Computed values

compound; space group; theory; remark; result
PbSiGe₂; No. 160; GGA-PBE; -; unit-cell volume (hexagonal axes, Z = 3) 327.3 Å³
Tc₂Fe₇; No. 164; r²SCAN; -; "unit cell volume 109.9 Å³; number of formula units Z 1"
Ga₃As₂SCl; No. 160; vdW-DF3-opt2; -; "volume of the unit cell (hexagonal axes) 494.8 Å³; number of atoms in the cell 21"
RbFePBr; No. 9; revPBE; doubtful; "unit cell volume (16 atoms) 492.3 Å³; volume per atom 30.77 Å³"
rock-salt CaSe; -; LAK; -; "unit cell volume 213.4 Å³; number of atoms in the cell 8"
Zn₄SeTe₃; No. 65; PET-OMat-S (machine-learned potential); -; "volume of the conventional unit cell (16 atoms) 369.8 Å³; volume per atom 23.11 Å³"
Mn₄Rh₃AuSb₄; No. 215; LAK; -; conventional cell volume (12 atoms) 247.8 Å³
Li₃NiCo₂O₆; No. 12; r2SCAN+U; -; "unit cell volume 193.9 Å³; number of formula units Z 2"
Pb₄Bi₃; No. 220; r2SCAN+rVV10; -; unit cell volume (28 atoms) 900.8 Å³
delta-TiH2; Fm-3m; GGA-PBE; -; "cell volume 86.40 Å³; number of formula units Z 4"
Ti₄WRu₃; No. 123; r2SCAN+rVV10; -; unit-cell volume (8 atoms) 117.3 Å³
Y₅Sn₃; No. 140; r²SCAN; -; "unit cell volume (Z = 4) 902.3 Å³; volume per atom 28.20 Å³"
NaAu; No. 63; vdW-DF-cx; -; "volume of the unit cell 163.8 Å³; number of formula units Z 4; volume per atom 20.47 Å³"
MgZn₇Se₈; No. 216; HSE; -; cell volume (64 atoms) 1508 Å³
CsKPdI₃Cl; No. 6; GGA-PBEsol; -; "cell volume V 285.6 Å³; number of formula units Z 1; volume per atom 40.79 Å³"
ZB InP; -; revPBE; -; "volume of the unit cell 217.1 Å³; number of formula units Z 4"
InSiTe₃; No. 12; DFT-LDA; -; "conventional cell volume 606.6 Å³; number of atoms in the cell 20"
Nb2MoIr; Fm-3m; GGA-PBEsol; -; unit cell volume (16 atoms) 255.8 Å³
SrCaP₂Se₆; No. 2; HSEsol; -; "unit-cell volume 505.4 Å³; number of formula units Z 2; volume per atom 25.27 Å³"
NpPuI6; C2/c; r2SCAN+rVV10; -; "volume of the conventional unit cell 1441 Å³; number of formula units Z 4; volume per atom 45.04 Å³"
HfZr₂Mn₉; No. 156; r²SCAN; -; "unit cell volume (12 atoms) 191.3 Å³; volume per atom 15.94 Å³"
Ba2CoIn; R3m; r²SCAN; -; conventional cell volume (hexagonal axes, 12 atoms) 482.3 Å³
IrCuAl₂; No. 67; r²SCAN; -; unit-cell volume (Z = 4) 212.6 Å³
CsRbAgBi; No. 38; HSE; -; "unit cell volume 690.6 Å³; number of atoms in the cell 16"
InGa₂As₃; No. 21; GFN1-xTB (tight binding); -; "volume of the conventional unit cell 585.0 Å³; number of atoms in the cell 24"
Fe4Ni2C; Fd-3m; GGA-PBE; -; "cell volume 1180 Å³; number of formula units Z 16"
Ni6CoSb; P-6m2; DFT-LDA; -; "cell volume V 88.87 Å³; number of formula units Z 1; volume per atom 11.11 Å³"
Zn₃Sn₅; No. 47; r²SCAN; -; unit cell volume (8 atoms) 184.7 Å³
CaO; No. 186; r2SCAN+rVV10+SOC; -; unit cell volume (8 atoms) 128.9 Å³
Ag₈Ge; No. 12; GFN1-xTB (tight binding); -; "unit cell volume 335.1 Å³; number of atoms in the cell 18"
AlN; P63/mmc; GGA-PBEsol; -; "unit cell volume 33.83 Å³; number of formula units Z 2; volume per atom 8.456 Å³"
PuSi; Pm-3m; DFT-LDA; -; "volume of the conventional unit cell 37.81 Å³; number of atoms in the cell 2"